Formula & Symmetry & Theory & r2SCAN+vdW rms vibrational amplitude of Ba per Cartesian direction at 298 K [Å] \\
\hline
Ba$_3$PCl$_3$ & Pm$\bar{3}$m, No. 221 & r2SCAN+rVV10, harmonic & 0.115 \\